Q: What does r²SCAN+rVV10 give for Si–Al–B–O glass (18.8 at.% Si, 13 at.% Al, 4.3 at.% B and 63.8 at.% O) (remark: a learned potential made the glass)?
A: The harmonic heat capacity (100 K) is 0.264 J/(g K), the harmonic heat capacity (150 K) is 0.422 J/(g K), the harmonic heat capacity (200 K) is 0.558 J/(g K), the harmonic heat capacity (250 K) is 0.672 J/(g K), the harmonic heat capacity (300 K) is 0.767 J/(g K) and the harmonic heat capacity (400 K) is 0.911 J/(g K).

Task: estimate the r²SCAN result for the (100) face of Zr<sub>2</sub>CSi (Pmn2<sub>1</sub>, #31) (8.0 Å film) (remark: doubtful: it includes the strain energy of another functional's geometry).
Answer: surface energy 1.50 J/m²